Q: What does PBEsol on HSE06 bands with spin–orbit coupling give for HfZrS4 (P-3m1)?
A: The orientation-averaged electron mobility at 300 K is 19.16 cm2/V·s, the ab-plane electron mobility μ$_{e}$ at T = 300 K is 26.85 cm2/V·s, the c-axis component of the electron mobility tensor at 300 K is 3.777 cm2/V·s, the p-type carrier mobility at 300 K (orientational average) is 24.14 cm2/V·s and the hole mobility along the c axis at 300 K is 52.74 cm2/V·s.

Task: estimate the PBEsol on HSE06 bands with spin–orbit coupling result for Ga$_{3}$NP$_{2}$ (I$\bar{4}$m2) (-1% strain applied along the [001] axis).
Answer: orientation-averaged electron mobility at 300 K 1780 cm2/V·s, μ$_{n}$ (∥ stress, 300 K) 2129 cm2/V·s, average μ$_{e}$ perpendicular to the stress direction at T = 300 K 1606 cm2/V·s, p-type carrier mobility at 300 K (orientational average) 201.9 cm2/V·s, μ$_{p}$ (∥ stress, 300 K) 146.6 cm2/V·s and 300 K mobility of holes averaged over directions perpendicular to the stress 229.5 cm2/V·s

Task: estimate the PBEsol on HSE06 bands with spin–orbit coupling result for half-Heusler ZrIrAs.
Answer: orientation-averaged electron mobility at 300 K 1747 cm2/V·s and p-type carrier mobility at 300 K (orientational average) 330.8 cm2/V·s

Q: What does PBEsol on HSE06 bands with spin–orbit coupling give for Al$_{2}$PAs (R3m)?
A: The orientation-averaged electron mobility at 300 K is 482.1 cm2/V·s, the ab-plane electron mobility μ$_{e}$ at T = 300 K is 484.6 cm2/V·s, the c-axis component of the electron mobility tensor at 300 K is 477.0 cm2/V·s, the p-type carrier mobility at 300 K (orientational average) is 237.0 cm2/V·s, the mobility of holes parallel to the basal plane at T = 300 K is 321.9 cm2/V·s and the hole mobility along the c axis at 300 K is 67.19 cm2/V·s.

Q: What does PBEsol on HSE06 bands with spin–orbit coupling give for GePbS$_{4}$ (I$\bar{4}$)?
A: The orientation-averaged electron mobility at 300 K is 16.67 cm2/V·s, the ab-plane electron mobility μ$_{e}$ at T = 300 K is 18.67 cm2/V·s and the c-axis component of the electron mobility tensor at 300 K is 12.66 cm2/V·s.